Mn4SnS8 (R-3m, No. 166) was studied in r2SCAN meta-GGA, where its electronic DOS at the Fermi energy equals 0.45 per eV per atom.
Within r2SCAN meta-GGA, Na2Ba3Pd (Cmmm, No. 65) is found to have an electronic DOS at the Fermi energy of 0.62 per eV per atom.
Within r2SCAN meta-GGA, TaW3 (Immm, No. 71) is found to have an electronic DOS at the Fermi energy of 0.34 per eV per atom.
Within r2SCAN meta-GGA, Y2NiIrIn4 (Amm2, No. 38) is found to have an electronic DOS at the Fermi energy of 0.55 per eV per atom.
HfMnP (Pnma, No. 62) was studied in r2SCAN meta-GGA, where its electronic DOS at the Fermi energy equals 0.21 per eV per atom.
Sr2AuGa (P2_1/m, No. 11) was studied in r2SCAN meta-GGA, where its electronic DOS at the Fermi energy equals 0.65 per eV per atom.
Pt6Bi2As (C2/m, No. 12) was studied in r2SCAN meta-GGA, where its electronic DOS at the Fermi energy equals 0.66 per eV per atom.